RuNi₄Si₁₀ in C2/m, #12, palladium-for-nickel substitution (site 2 of 2), substituted fraction x = 1/12 by hybrid DFT (HSE06) → electronic density of states near the Fermi level (within about 0.4 eV) 0.191 states/eV per atom
Ca5Ge3H in Fmmm by DFT (LDA) → electronic density of states near the Fermi level (within about 0.4 eV) 0.483 states/eV per atom